Simulation summary

- Y2Pt4ZnPb3 in P-4m2: DFT-PBEsol cell volume (Z = 1) 212.2 Å³
- Al₂Cu₂ZnTe₆ in P1: DFT-r2SCAN cell volume (Z = 1) 317.3 Å³
- SnZr₃O in Pm3̄m: PET-OMat-S (machine-learned potential) unit cell volume 91.37 Å³, number of formula units Z 1
- AgBSe₂ in I4̄2d: DFT-r2SCAN volume of the unit cell (Z = 4) 305.9 Å³
- Ba₄O₃ in P4̄3m: DFT-r2SCAN unit cell volume (Z = 1) 222.6 Å³
- MnS in P6₃mc: DFT-HSE06 conventional cell volume (Z = 2) 88.92 Å³
- AsInPbCl₆ in P312: DFT-HSE06 unit cell volume 296.3 Å³, number of atoms in the cell 9
- ZrPdSi in Pnma: MS0 cell volume 194.9 Å³, number of atoms in the cell 12